First-principles data

We ran the study of adsorption in HSE06 (starting from r2SCAN's structures) on the (10-14) surface of CaZrN2 (R-3m) (remark: at this coverage) and found that its hydrogen adsorption energy calculated with the HSE06 hybrid functional is 0.02 eV.